Computed values

| Formula | Space group | System | Method | Remark | Result |
|---|---|---|---|---|---|
| RuPdSi | P4/nmm | - | BEEF-vdW | - | density of states within about 0.4 eV of the Fermi energy 0.937 states/eV per atom |
| Rb4RhO5 | #79 | - | DFT (r2SCAN) | - | electron density-of-states effective mass 17 m_0; 300 K effective density of conduction-band states NC 1.8e+21 cm⁻³; energy of the next same-spin conduction band above the lowest conduction band 0.05 eV; hole eff. mass 50 m_0; hole density-of-states effective mass 18 m_0; effective DOS Nv (T = 300 K) 2e+21 cm⁻³ |
| GeS2 (germanium disulfide) | #137 | - | PBEsol, with the gap widened to HSE06's | - | electronic dielectric constant with a scissor shift to the HSE06 band gap 5.4; ε_static (Eg widened to the HSE06 value) 8.5 |
| C12H12N6O8 | #14 | - | r²SCAN+rVV10 | - | energy above the hull (EAH) 236 meV/atom; cohesive energy (E_coh) 4.95 eV atom⁻¹; theoretical density 1.75 g/cm3 |
| Co4Pd3Ni3 | #156 | - | EAM (force field) | - | mean atomic volume 12 Å³/atom |
| C4H12I4PtS2 | #14 | - | r²SCAN+rVV10 | - | calculated min. direct gap 1.33 eV; calculated band gap with SOC 1.18 eV |
| Ni3Sn4(20-1)/LuTaO4(010) interface | - | - | r²SCAN+rVV10 | - | closest atomic contact across the interface 1.95 angstrom; dipole potential step across the interface 0.47 eV |
| Ta4C3 | R3m | - | PBEsol + SOC | - | ωp (E ∥ a) 2.1 eV; ωp (E ∥ c) 1.8 eV |
| (100) YAg2GaAl surface | #129 | 6.2 Å thick layer | DFT (r2SCAN) | - | density of states within about 0.2 eV of the Fermi energy 0.511 states/eV per atom |
| Ta5Ru6In | P2/m | - | DFT (r2SCAN) | - | 5d-projected electron count per Ta site in the occupied bands 3.7; occupied Ta 5d band centre relative to EF -3.54 eV; 4d-projected electron count per Ru site in the occupied bands 7.3; occupied Ru 4d band centre relative to EF -3.29 eV; 5s-projected electron count per In site in the occupied bands 1.0; occupied In 5s band centre relative to EF -7.40 eV |
| ordered Mg0.5Zn0.5Se | #115 | Li incorporated on the Zn sublattice | r²SCAN+rVV10 with HSE06 band edges | further charges may be stable | PL FWHM (300 K, electron capture, initial charge 0) 0.42 eV |
| Ra2InTaO6 | #225 | - | hybrid DFT (HSE06) | - | calculated min. direct gap 5.67 eV; calculated band gap with SOC 5.60 eV; calculated spin-orbit-corrected direct band-gap energy 5.65 eV |
| AgBiCu2F8 | #97 | - | r²SCAN+U | - | mean atoms-in-molecules (AIM) basin volume for Ag 18.0 Å³; mean atoms-in-molecules (AIM) basin volume for Bi 15.8 Å³; mean atoms-in-molecules (AIM) basin volume for Cu 10.5 Å³; mean atoms-in-molecules (AIM) basin volume for F 13.3 Å³ |
| ordered In2STe0.5Se1.5 | #1 | - | DFT (r2SCAN) | - | theoretical density 4.855 g/cm3; mean NN distance 2.516 angstrom; a 7.109 angstrom; b lattice parameter 7.191 angstrom; cell length c 7.224 angstrom; Te–neighbour distance averaged over the 3 closest atoms 2.811 angstrom |
| Y2FeRuSi2 | #115 | - | DFT (r2SCAN) | - | 4d-projected local density of states at the Fermi level per eV per yttrium atom 0.58; 3d-projected local density of states at the Fermi level per eV per iron atom 0.53; 4d-projected local density of states at the Fermi level per eV per ruthenium atom 0.46; 3p-projected local density of states at the Fermi level per eV per silicon atom 0.17 |
| CdIn2GeO6 | R-3 | - | SCAN | - | electron effective mass 0.19 m_0 |